First-principles data

* RhNb3Se6 [P6322]: r²SCAN plasma frequency 1.36 eV, rms Fermi velocity ⟨v_F²⟩^(1/2) 1.86 ×10⁵ m/s, resistivity–mean free path product (ρλ) 55.3 ×10⁻¹⁶ Ω m², smallest principal plasma frequency 1.18 eV, maximum plasma frequency 1.67 eV, ρλ product along the best axis 41.9 ×10⁻¹⁶ Ω m²
* Ba3Ir4In4 [I-43m]: r²SCAN Fermi-level DOS projected onto Ba 5d orbitals (per eV per Ba atom) 0.57, Fermi-level DOS projected onto Ir 5d orbitals (per eV per Ir atom) 1.08, Fermi-level DOS projected onto In 5s orbitals (per eV per In atom) 0.12, Fermi-level DOS projected onto In 5p orbitals (per eV per In atom) 0.63
* ordered Ba0.5Sr0.5MoO4 [Pm]: PBE0 atomic volume 17 Å3/atom
* LaTaN3 [Cm]: r²SCAN convex hull distance ΔE_hull 62 meV/atom, cohesive energy Ec 6.62 eV per atom, D_calc 8.82 g cm⁻³, formation energy per atom including spin-orbit coupling -1.367 eV per atom
* SmPN3 [C2/c]: r²SCAN average Bader volume per Sm atom 15.9 Å³, average Bader volume per P atom 3.5 Å³, average Bader volume per N atom 14.4 Å³
* GaAsO4(01-12)/trigonal GeO2(10-11) interface: r²SCAN+rVV10 with HSE06 band edges barrier height for holes going from GaAsO4 to GeO2 0.09 eV, barrier height for electrons going from GeO2 to GaAsO4 -0.03 eV
* C10H9CdNO8 [P-1]: r²SCAN+rVV10 stiffness matrix element C11 30.1 GPa, stiffness matrix element C12 15.1 GPa, stiffness matrix element C13 19.3 GPa, stiffness matrix element C22 31.2 GPa, stiffness matrix element C23 12.7 GPa, stiffness matrix element C33 43.3 GPa
* SrCaMg [I4mm]: r²SCAN shear modulus G 11.3 GPa, Young's modulus (Y) 28.3 GPa, transverse contraction ratio 0.25, D_calc 2.14 g cm⁻³, B 19.1 GPa, A^U 1.6
* VIr3 in contact with c-BN(110): r²SCAN with HSE06 band edges (remark: this method failed its lab check) n-type barrier height 3.27 eV, p-type barrier height 2.51 eV
* Y2CuAl7 [P4mm]: r²SCAN 4d orbital population per Y atom (occupied states) 2.2, mean energy of the filled yttrium 4d states measured from the Fermi level -2.54 eV, 3d orbital population per Cu atom (occupied states) 9.7, mean energy of the filled copper 3d states measured from the Fermi level -4.23 eV, 3p orbital population per Al atom (occupied states) 2.3, mean energy of the filled aluminum 3p states measured from the Fermi level -3.78 eV
* Sc3PtGa2 [P4/mmm]: r²SCAN real part of the dielectric constant at a wavelength of 633 nm -4.0, imaginary part of the dielectric function at 633 nm 21
* Ta2NbRuPt2 [Pmma]: r²SCAN computed band-gap energy (incl. SOC) 0.00 eV
* Sr3Au2In7 [R-3m]: r²SCAN volume-normalized absorption cross section of a small nanosphere in water (400–700 nm) 18 μm²/μm³, volume-normalized absorption cross section of a small nanosphere in water (700–1350 nm) 3.9 μm²/μm³
* Ba2Pt4AuAs3 [P-4m2]: r²SCAN principal EFG component Vzz at the Ba site -1.27 ×10²¹ V/m², asymmetry parameter η of the Ba EFG tensor 0.36, unsigned quadrupole coupling constant (QCC) of Ba 7.26 MHz, highest-frequency Ba NQR line 3.71 MHz
* pentatantalum trisilicide (Ta5Si3) [Fmmm]: HSE03 density of electronic states g(E) within roughly 0.4 eV on either side of the Fermi level 0.313 states/eV per atom
* C15H13FN2O3 [P-1]: r²SCAN+rVV10 convex hull distance ΔE_hull 235 meV/atom, cohesive energy Ec 5.12 eV per atom, D_calc 1.57 g cm⁻³